Within GGA-PBEsol, V4CrCo (space group P4/mmm) is found to have a cell volume V of 72.35 Å³ and a number of atoms in the cell of 6.